compound & symmetry & method & lightness (L*) & a* coordinate in CIELAB color space & CIELAB yellow-blue coordinate b* & C* \\
\hline
ω-Fe & P6/mmm & r2SCAN & 80 & 0.00 & -1 & 1 \\
hexagonal C1 Ca1 Ni3 Zn1 & P6/mmm, no. 191 & r2SCAN & 77 & -1 & 6 & 6 \\
hexagonal Ba1 Ga9 Ir2 & P6/mmm, no. 191 & r2SCAN & 82 & 0.00 & 1 & 1 \\
tetragonal Ca2 Ge4 Rh3 Zn1 & P$\bar{4}$m2, no. 115 & r2SCAN & 78 & 4 & 9 & 10 \\
hexagonal Ga1 Pt1 Ti1 & P6$_3$/mmc, no. 194 & r2SCAN & 78 & -1 & 5 & 5 \\
orthorhombic La2 Sn3 Zn3 & Pmmm, no. 47 & r2SCAN & 86 & -1 & 3 & 3 \\
tetragonal B1 Co1 Rh2 Sc1 & P4/mmm, no. 123 & r2SCAN & 81 & -4 & 1 & 5 \\
Ag2AuIn & F-43m & r2SCAN & 79 & 5 & -3 & 6 \\
Sm-type Tm & - & r2SCAN & 78 & 2 & 0.00 & 2 \\
rhombohedral Ag1 In1 Pd1 Sr1 & R3m, no. 160 & r2SCAN & 82 & 0.00 & 20 & 20 \\
orthorhombic Au3 Ca2 Pd3 & Pmmm, no. 47 & r2SCAN & 76 & 4 & 2 & 4 \\
tetragonal Ba1 Ga1 In1 Pt2 & P4/nmm, no. 129 & r2SCAN & 82 & -1 & 16 & 16 \\
hexagonal Ca3 In1 & P6$_3$/mmc, no. 194 & r2SCAN & 80 & -3 & 8 & 9 \\
orthorhombic Ga6 Pt1 Rh5 & Immm, no. 71 & r2SCAN & 73 & 3 & 0.00 & 3 \\
tetragonal Ga1 Ge1 Pt2 Y1 & P4/nmm, no. 129 & r2SCAN & 73 & 4 & 9 & 9 \\
Rh3PdSi2 & Pmc21 & r2SCAN & 78 & -2 & 5 & 6 \\
Ba3Pt4In2 & C2/m & r2SCAN & 72 & 1 & -1 & 2 \\
tetragonal Mg6 Sn2 Sr1 & P4/mmm, no. 123 & r2SCAN & 87 & -1 & 2 & 3 \\
Ta4C3N & Pm-3m & r2SCAN & 91 & -4 & 24 & 25 \\
tetragonal ordered Ag$_3$In$_{0.5}$Al$_{0.5}$ & P4/mmm, no. 123 & r2SCAN & 91 & 1 & 9 & 9 \\
tetragonal Au1 V7 & I4/mmm, no. 139 & r2SCAN & 80 & 5 & 2 & 6 \\
tetragonal Ga2 Ir1 Rh1 Y1 & I$\bar{4}$m2, no. 119 & r2SCAN & 78 & -4 & 6 & 7 \\
cubic Al1 Mo1 Nb1 Ti1 & F$\bar{4}$3m, no. 216 & r2SCAN & 78 & 0.00 & -2 & 2 \\
rhombohedral S4 Y5 & R$\bar{3}$m, no. 166 & r2SCAN & 82 & -1 & 30 & 30 \\